First-principles data

| formula | symmetry | system | functional | remark | result |
|---|---|---|---|---|---|
| hafnium tantalum aluminum carbide (Hf3TaAl2C2) | P3m1 | substitutional scandium impurity at the hafnium site (site 2 of 3), 1/12 substitution | r2SCAN+SOC | doubtful: it includes the strain energy of another functional's geometry | substitution energy 0.48 eV |
| K4P2S6 | P21/c | - | r2SCAN+rVV10 | - | calculated least direct gap 3.40 eV |
| intermetallic Sr2Ni5Cu12 | R-3m | - | DFT-r2SCAN | - | formation energy -0.01 eV/atom |
| VSnPtS6 | Cm | - | rev-vdW-DF2 | - | volume 19.7 Å³/atom |
| calcium telluride (CaTe2) | I4/mcm | - | DFT-HSE06 | - | calculated least direct gap 1.89 eV; calculated band gap with spin-orbit coupling 0.59 eV; calculated least direct gap with spin-orbit coupling 1.76 eV |
| nickel titanium nitride (NiTi7N8) | P21/m | - | DFT-r2SCAN | - | shear modulus 106 GPa; Young's modulus 281 GPa |
| CaLaS2 | P4/mmm | (110) surface, 8.6 Å film | DFT-HSE06 | doubtful | density of states within about 0.2 eV of the Fermi level 0.276 states/eV per atom |
| rubidium plutonium ruthenium oxide (Rb2Pu3RuO12) | P2 | - | DFT-HSE06 | - | calculated least direct gap 1.89 eV |
| Ag3Pt | I4/mmm | - | DFT (LDA) | - | calculated band gap 0.00 eV |
| Y5CoRh4 | P4/mmm | - | DFT-r2SCAN | - | mean Bader basin volume (Y) 14.8 Å³; mean Bader basin volume (Co) 22.9 Å³; mean Bader basin volume (Rh) 25.5 Å³ |
| tetragonal InGaSb2(100) [zincblende (110)]/tetragonal HgCdTe2(100) [zincblende (110)], fit 3 | - | - | r2SCAN+rVV10 with dielectric-dependent hybrid r2SCAN band edges | not checked against measurements | valence offset (film less substrate) 0.56 eV; conduction offset (film less substrate) 0.12 eV |
| Pd7GaTe2 | I4/mmm | - | DFT-r2SCAN | - | permittivity at 633 nm (ε1) -12; permittivity at 633 nm (ε2) 21 |
| intermetallic Pt2CuZn | Cmmm | - | DFT-PBEsol | - | lowest optical phonon at the zone centre (negative if imaginary) 28.91 cm⁻¹; electron-phonon coupling constant λ 0.156; electrons' mean free path at 300 K 24.31 nm |
| zirconium niobium molybdenum sulfide (ZrNbMo2S8) | P-6m2 | - | r2SCAN+D3(BJ) | - | formation energy -1.19 eV/atom |
| intermetallic Ca4Ag3Al | Pmm2 | - | DFT-r2SCAN | - | nearest neighbours (Ag–Al) 2.73 Å; nearest neighbours (Ag–Ag) 2.84 Å; nearest neighbours (Ca–Ag) 3.13 Å; nearest neighbours (Ca–Al) 3.18 Å |
| intermetallic TiAg | P4/mmm | - | HSE12s | - | calculated band gap 0.00 eV |
| Ca2ScZrBi4 | P2/m | - | r2SCAN+rVV10 | - | unscreened plasma energy of free electrons 2.89 eV; least unscreened plasma energy over polarisations 2.20 eV; lowest plasmon 14.47 eV; sunlight absorbed by an opaque piece 57 %; daylight through a 10 nm film 45 %; width of hyperbolic range 0.00 eV |
| cadmium zinc sulfide (CdZnS2) | R3m | -1.6% [0001] uniaxial strain | MACE-MPA-0 (machine-learned potential) | - | energy relative to the unstrained cell 1.671 meV/atom; uniaxial stress, positive in tension -1.435 GPa |
| NbH10C4OS2Cl3 | P1 | - | r2SCAN+rVV10 | - | bulk over shear modulus 1.86; longitudinal sound speed 3.11 km/s; transverse sound speed 1.74 km/s; mean sound speed 1.94 km/s; Debye temperature 245 K; minimum lattice thermal conductivity 0.66 W/(m K) |
| Mn3(SeO3)4 | P-1 | - | r2SCAN+U+rVV10 | - | magnetic moment 0.68 μB/atom |
| Ba3Cu3Sc4O12 | I4/mcm | at 300 K | DFT-r2SCAN | - | lattice thermal conductivity (a) 2.0 W/(m K); lattice thermal conductivity (b) 2.0 W/(m K); lattice thermal conductivity (c) 3.0 W/(m K) |
| AgLuTe2 | R-3m | - | DFT-PBEsol | - | hole mass (harmonic mean over directions) 0.189 m_e |
| silver thallium telluride (AgTlTe) | P-6m2 | - | DFT-r2SCAN | - | lowest optical phonon at the zone centre (negative if imaginary) 28.39 cm⁻¹ |
| antifluorite Na2S | Fm-3m | Cl on S's site | DFT-HSE06 | - | transition level above valence band (+1/0) 3.42 eV; transition level below conduction band (+1/0) 0.11 eV |